[DFT-r2SCAN] tetragonal Al6W24BaB24 (space group P-42m, No. 111): volume of the conventional unit cell = 642.4 Å³, number of formula units Z = 1